{"formula": "La3Nb8O24 (100) surface", "sg": "C2/m", "case": "outermost layer O, subsurface O and Nb2O2", "xc": "r2SCAN", "workfunction [eV]": 3.4}
{"formula": "Pm-3m TiIr3(100) on I4/mmm PbF4(001)", "xc": "r²SCAN+rVV10", "minimum atom–atom distance between film and substrate [Å]": 1.96, "interface dipole Δ [eV]": -3.29}
{"formula": "NiCu2Au", "sg": "Pmmm", "xc": "r2SCAN", "Vzz(Ni) [×10²¹ V/m²]": -0.45, "Ni quadrupolar asymmetry parameter ηQ": 0.87, "modulus of the nickel nuclear quadrupole coupling e²Qq/h [MHz]": 1.76, "frequency of the uppermost Ni NQR line [MHz]": 0.986, "Vzz(Cu) [×10²¹ V/m²]": 0.36, "Cu quadrupolar asymmetry parameter ηQ": 0.12}
{"formula": "TmZn2", "sg": "Imma", "xc": "PBEsol", "formation energy per atom [eV/atom]": -0.3}
{"formula": "CoNiSi4", "sg": "P4/mmm", "xc": "PBEsol", "calculated density [g/cc]": 5.03, "decomposition energy (negative if stable) [meV atom⁻¹]": -22, "D(EF) [per eV per atom]": 0.18}
{"formula": "Ba3OS2", "sg": "P-3m1", "xc": "MACE-MPA-0 (machine-learned potential)", "elastic stiffness c44 [GPa]": 26.36, "Hill-averaged Poisson ratio": 0.303, "polycrystalline longitudinal elastic wave velocity vl [km s⁻¹]": 3.808, "transverse sound velocity vt of the polycrystalline aggregate [km s⁻¹]": 2.023, "elastic Debye temperature θD [K]": 217.9}
{"formula": "Sc3As2S", "sg": "P-3m1", "case": "(0001) plane strained biaxially by +3.6%, remaining dimensions unchanged", "xc": "r2SCAN", "remark": "without LO-TO splitting", "top zone-centre optical mode [cm⁻¹]": 255}
{"formula": "Ba4BiPO", "sg": "I4mm", "xc": "r²SCAN + SOC", "remark": "The undoped crystal's own electrons and holes change the coefficient by 10 μV/K or more up to 10¹⁸ per cm³ at 600 K and up to 10¹⁹ at 900 K, and the second set's often at heavier doping and lower temperature too. Those values hang on the gap, and on giving electrons and holes the same relaxation time. r2SCAN usually makes a gap too narrow. HSE06 gives these bands a gap of 0.69 eV", "thermopower S (undoped, T = 300 K) [μV K⁻¹]": -43, "thermopower S (undoped, T = 600 K) [μV K⁻¹]": -43, "thermopower S (undoped, T = 900 K) [μV K⁻¹]": -51}
{"formula": "Mg3ZnO4 (100) surface", "sg": "Imm2", "case": "3.5 Å thin film", "xc": "vdW-DF-C09", "remark": "doubtful: it includes the strain energy of another functional's geometry", "surface formation energy [J/m^2]": 1.5}
{"formula": "Cr2Mn3H5", "sg": "P-3m1", "xc": "r2SCAN", "average volume per atom [Å3/atom]": 7}
{"formula": "GaAl4Sb5", "sg": "Cm", "xc": "HSE06", "polycrystalline longitudinal elastic wave velocity vl [km s⁻¹]": 4.734, "transverse sound velocity vt of the polycrystalline aggregate [km s⁻¹]": 2.729, "elastic Debye temperature θD [K]": 292.7}
{"formula": "Ba3Ga2Sb4", "sg": "C2/m", "xc": "r²SCAN + SOC", "remark": "The undoped crystal's own electrons and holes change the coefficient by 10 μV/K or more up to 10²⁰ per cm³ at 300 K, up to 10²¹ at 600 K and up to 10²¹ at 900 K, and the second set's often at heavier doping and lower temperature too. Those values, of which some even have their sign reversed, hang on the overlap, and on giving electrons and holes the same relaxation time. r2SCAN can close a real gap. HSE06 gives these bands no gap", "thermopower S (undoped, T = 300 K) [μV K⁻¹]": -7, "thermopower S (undoped, T = 600 K) [μV K⁻¹]": 0, "thermopower S (undoped, T = 900 K) [μV K⁻¹]": 2}
{"formula": "La2PtAu", "sg": "Amm2", "xc": "r2SCAN", "ħω_p (intraband, unscreened) [eV]": 4.78, "minimum Drude plasma frequency over polarization directions [eV]": 4.57, "lowest plasmon energy [eV]": 12.01, "Q_LSP (−ε′/ε″) at 633 nm": 0.42, "solar absorptance of an opaque sample [%]": 43, "fraction of daylight transmitted by a 10-nm-thick film [%]": 45}
{"formula": "Ni3Sn-type lanthanum trialuminide", "xc": "r²SCAN with the coupling to phonons", "Sommerfeld coefficient γ (r2SCAN, SOC-corrected where applicable) [mJ/(mol K²)]": 4.29}
{"formula": "K2PbHfTe4", "sg": "P2/m", "xc": "r²SCAN+rVV10", "ΔE_hull [meV atom⁻¹]": 6, "cohesive energy of the solid [eV/atom]": 3.71, "calculated density [g/cc]": 5.86, "formation energy with SOC [eV/atom]": -0.969}
{"formula": "TlYP2Se6", "sg": "P21", "xc": "r²SCAN+rVV10 shifted to the HSE06 gap", "long-wavelength limit of the optical refractive index n∞": 2.77, "electronic part of the relative permittivity (εel)": 7.67, "refractive index n (λ = 589 nm)": 3.07, "birefringence in the long-wavelength limit": 0.096, "birefringence at 589 nm": 0.100, "energy at which direct absorption first reaches 1 per micrometre [eV]": 2.42}